1. PaOBr3(001) (C2/m)/RbDyS2(10-14) (R-3m) heterointerface: r2SCAN+rVV10 with HSE06 band edges (remark: 4f levels left out) valence band offset Ev(PaOBr3) − Ev(RbDyS2) -1.94 eV, conduction band offset Ec(PaOBr3) − Ec(RbDyS2) -2.28 eV
2. NiMn2Ti3P6O24 (space group R3): r2SCAN+U net spin moment 0.33 μ_B/atom
3. RaTe3 (space group P-42_1m): r2SCAN+rVV10 formation energy -1.05 eV per atom
4. HfZrO4 (space group Pc), Al on Zr's site next to interstitial H, an ordered alloy: HSE metastable (0/−1) defect level above the top of the valence band 5.37 eV, metastable (0/−1) defect level below the bottom of the conduction band 0.22 eV, metastable (−1/−2) defect level above the top of the valence band 3.47 eV, metastable (−1/−2) defect level below the bottom of the conduction band 2.12 eV
5. Sc2InSb (space group I-4m2): r²SCAN CIELAB lightness L* 76, a* value 1, CIELAB b* -2, chroma C* 2
6. Al3PtCa2 (space group R-3m): r²SCAN small-sphere absorption in water over the 400–700 nm range 29 μm²/μm³, small-sphere absorption in water over the 700–1350 nm range 4.3 μm²/μm³
7. PbCdCu2S2Se2 (space group C2), +1.2% shear strain between [010] and [100]: r²SCAN lowest optical phonon frequency at Γ (imaginary shown as negative) 54.04 cm-1
8. BaCl2(100) (Pnma)/CdSe(110) (F-43m): r2SCAN+rVV10 interfacial work of separation 0.43 J m-2, shortest nearest-neighbor distance across the interface 2.59 Å, interfacial dipole energy -0.38 eV
9. Sn2TeSe (space group R-3m): r2SCAN+rVV10 electric field gradient Vzz at Te 4.77 ×10²¹ V/m², EFG asymmetry (Te) 0.00, electric field gradient Vzz at Se -3.78 ×10²¹ V/m², EFG asymmetry (Se) 0.00
10. CdMgTe2 (space group Pmn2_1): r2SCAN+rVV10 and r2SCAN single-crystal elastic constant C44 10.6 GPa, single-crystal elastic constant C55 11.1 GPa, single-crystal elastic constant C66 12.3 GPa
11. KCs2As (space group P6_3/mmc): r2SCAN+rVV10 E(VB) − E(VB−1) 0.06 eV
12. ZnMg3O4 (space group Cm), at 600 K: r²SCAN median mean free path Λ of thermal energy carriers 21 nm, v_median of heat-carrying phonons 3.6 km s⁻¹, median lifetime of heat-carrying phonons 6.6 ps
13. wadeite-type TiRb2Si3O9, p-type carriers: r2SCAN + SOC absolute Seebeck coefficient S(T = 900 K) at doping level N = 1e+18 cm⁻³ 858 uV/K, absolute Seebeck coefficient S(T = 900 K) at doping level N = 1e+19 cm⁻³ 659 uV/K, absolute Seebeck coefficient S(T = 900 K) at doping level N = 1e+20 cm⁻³ 461 uV/K, absolute Seebeck coefficient S(T = 900 K) at doping level N = 1e+21 cm⁻³ 263 uV/K
14. FeMnLiF6 (space group P321): r2SCAN+U manganese 3d occupation number per atom 5.1, barycentre of the filled part of the Mn 3d band referenced to the valence band edge Ev -1.62 eV, iron 3d occupation number per atom 5.5, barycentre of the filled part of the Fe 3d band referenced to the valence band edge Ev -6.75 eV, fluorine 2p occupation number per atom 5.7, barycentre of the filled part of the F 2p band referenced to the valence band edge Ev -4.21 eV
15. AgIrCa2 (space group P4/mmm): r²SCAN mean imaginary part of the interband dielectric function from 800 to 2500 nm 38
16. RbCl(110) (Fm-3m)/La2O3(110) (Ia-3) heterointerface: r2SCAN+rVV10 with HSE06 band edges valence band offset Ev(RbCl) − Ev(La2O3) -1.57 eV, conduction band offset Ec(RbCl) − Ec(La2O3) -0.19 eV